Calculated properties

MgZnGa (Amm2, #38) by DFT (r2SCAN) -> energy above hull 45 meV/atom, cohesive energy 2.12 eV/atom, states at Fermi level 0.31 per eV per atom, unenhanced Sommerfeld coefficient 2.22 mJ/(mol K²), density 5.06 g/cm³
Pd$_{8}$Sn$_{2}$B (Immm, #71) by DFT (r2SCAN) -> energy above hull 77 meV/atom, cohesive energy 4.50 eV/atom, states at Fermi level 0.35 per eV per atom, unenhanced Sommerfeld coefficient 9.1 mJ/(mol K²), density 10.89 g/cm³, formation energy with spin-orbit coupling -0.358 eV/atom
LaMgNi$_{2}$Ge$_{2}$ (P$\bar{3}$m1, #164) by DFT (r2SCAN) -> energy above hull 15 meV/atom, cohesive energy 4.40 eV/atom, states at Fermi level 0.63 per eV per atom, unenhanced Sommerfeld coefficient 8.94 mJ/(mol K²), density 6.68 g/cm³
Ag$_{6}$GeO$_{4}$(SO$_{4}$) (I4$_{1}$/amd, #141) by DFT (r2SCAN) -> energy above hull 0.0 meV/atom, cohesive energy 3.78 eV/atom, states at Fermi level 0.02 per eV per atom, unenhanced Sommerfeld coefficient 0.8 mJ/(mol K²), density 6.55 g/cm³
La$_{4}$ScZn$_{5}$ (P4/mmm, #123) by DFT (r2SCAN) -> energy above hull 28 meV/atom, cohesive energy 3.03 eV/atom, states at Fermi level 0.98 per eV per atom, unenhanced Sommerfeld coefficient 23.2 mJ/(mol K²), density 6.24 g/cm³
Mg$_{3}$Zr$_{4}$ (I4/mmm, #139) by DFT (r2SCAN) -> energy above hull 4 meV/atom, cohesive energy 4.00 eV/atom, states at Fermi level 0.66 per eV per atom, unenhanced Sommerfeld coefficient 10.85 mJ/(mol K²), density 4.49 g/cm³
Zr$_{2}$Ru$_{5}$Si$_{2}$Sb (P4/mbm, #127) by DFT (r2SCAN) -> energy above hull 16 meV/atom, cohesive energy 6.18 eV/atom, states at Fermi level 0.32 per eV per atom, unenhanced Sommerfeld coefficient 7.6 mJ/(mol K²), density 9.20 g/cm³, formation energy with spin-orbit coupling -0.698 eV/atom
La$_{2}$Ni$_{3}$AgGa$_{4}$ (P$\bar{4}$m2, #115) by DFT (r2SCAN) -> energy above hull 55 meV/atom, cohesive energy 4.11 eV/atom, states at Fermi level 0.73 per eV per atom, unenhanced Sommerfeld coefficient 17.2 mJ/(mol K²), density 7.65 g/cm³
Pr$_{6}$Pd$_{13}$Cd$_{4}$ (Im$\bar{3}$m, #229) by DFT (r2SCAN) -> energy above hull 0.0 meV/atom, states at Fermi level 0.30 per eV per atom, unenhanced Sommerfeld coefficient 16.3 mJ/(mol K²), density 9.35 g/cm³
Ni$_{2}$WSe$_{4}$ (I$\bar{4}$2m, #121) by r²SCAN+rVV10 -> energy above hull 133 meV/atom, cohesive energy 4.48 eV/atom, states at Fermi level 0.58 per eV per atom, unenhanced Sommerfeld coefficient 9.52 mJ/(mol K²), density 6.48 g/cm³, formation energy with spin-orbit coupling -0.328 eV/atom
K$_{4}$Cr$_{3}$Cl$_{10}$ (I4/mmm, #139) by r²SCAN+U+rVV10 -> energy above hull 25 meV/atom, states at Fermi level 0.13 per eV per atom, unenhanced Sommerfeld coefficient 5.3 mJ/(mol K²), density 2.62 g/cm³
YSbS (I4/mmm) by DFT (r2SCAN) -> energy above hull 60 meV/atom, cohesive energy 4.80 eV/atom, states at Fermi level 0.08 per eV per atom, unenhanced Sommerfeld coefficient 0.60 mJ/(mol K²), density 5.61 g/cm³, formation energy with spin-orbit coupling -1.589 eV/atom
YMnFeB2 (I-4m2) by DFT (r2SCAN) -> energy above hull 58 meV/atom, cohesive energy 5.24 eV/atom, states at Fermi level 0.43 per eV per atom, unenhanced Sommerfeld coefficient 5.05 mJ/(mol K²), density 5.96 g/cm³
Li3Mg13 (Amm2) by DFT (r2SCAN) -> energy above hull 8 meV/atom, cohesive energy 1.71 eV/atom, states at Fermi level 0.34 per eV per atom, unenhanced Sommerfeld coefficient 12.8 mJ/(mol K²), density 1.59 g/cm³
ScTi$_{3}$S$_{6}$ (P$\bar{1}$, #2) by DFT (r2SCAN) -> energy above hull 29 meV/atom, cohesive energy 5.33 eV/atom, states at Fermi level 0.19 per eV per atom, unenhanced Sommerfeld coefficient 4.4 mJ/(mol K²), density 3.29 g/cm³
Ca2Pt3Al9 (Cmcm) by DFT (r2SCAN) -> energy above hull 0.0 meV/atom, cohesive energy 4.69 eV/atom, states at Fermi level 0.15 per eV per atom, unenhanced Sommerfeld coefficient 5.0 mJ/(mol K²), density 6.36 g/cm³, formation energy with spin-orbit coupling -0.865 eV/atom
Fe$_{2}$Co$_{3}$Ni$_{2}$ (C2/m, #12) by DFT (r2SCAN) -> energy above hull 101 meV/atom, cohesive energy 4.72 eV/atom, states at Fermi level 0.71 per eV per atom, unenhanced Sommerfeld coefficient 11.69 mJ/(mol K²), density 8.73 g/cm³
Hf$_{3}$Mo$_{2}$Ga$_{3}$ (P6$_{3}$/mcm, #193) by DFT (r2SCAN) -> energy above hull 0.0 meV/atom, cohesive energy 5.33 eV/atom, states at Fermi level 0.36 per eV per atom, unenhanced Sommerfeld coefficient 6.88 mJ/(mol K²), density 11.13 g/cm³, formation energy with spin-orbit coupling -0.478 eV/atom
Pd2Ga2Al (P-3m1) by DFT (r2SCAN) -> energy above hull 11 meV/atom, cohesive energy 4.13 eV/atom, states at Fermi level 0.23 per eV per atom, unenhanced Sommerfeld coefficient 2.75 mJ/(mol K²), density 7.86 g/cm³
WPt12Ga3 (P4/mmm) by DFT (r2SCAN) -> energy above hull 16 meV/atom, cohesive energy 5.71 eV/atom, states at Fermi level 0.50 per eV per atom, unenhanced Sommerfeld coefficient 18.7 mJ/(mol K²), density 18.83 g/cm³, formation energy with spin-orbit coupling -0.392 eV/atom
AlRuIrO$_{6}$ (P$\bar{3}$1c, #163) by DFT (r2SCAN) -> energy above hull 82 meV/atom, cohesive energy 5.35 eV/atom, states at Fermi level 0.41 per eV per atom, unenhanced Sommerfeld coefficient 8.64 mJ/(mol K²), density 7.86 g/cm³, formation energy with spin-orbit coupling -1.585 eV/atom
Sr$_{2}$Pt$_{2}$Ga$_{3}$Sn (Cm, #8) by DFT (r2SCAN) -> energy above hull 41 meV/atom, cohesive energy 4.14 eV/atom, states at Fermi level 0.41 per eV per atom, unenhanced Sommerfeld coefficient 7.68 mJ/(mol K²), density 8.26 g/cm³, formation energy with spin-orbit coupling -0.790 eV/atom
FePd$_{6}$Te (P4/mmm, #123) by DFT (r2SCAN) -> energy above hull 58 meV/atom, cohesive energy 4.11 eV/atom, states at Fermi level 0.82 per eV per atom, unenhanced Sommerfeld coefficient 15.44 mJ/(mol K²), density 10.97 g/cm³, formation energy with spin-orbit coupling -0.158 eV/atom
Sc$_{2}$Mn$_{3}$Ni (C2/m, #12) by DFT (r2SCAN) -> energy above hull 20 meV/atom, cohesive energy 3.96 eV/atom, states at Fermi level 0.89 per eV per atom, unenhanced Sommerfeld coefficient 12.60 mJ/(mol K²), density 5.43 g/cm³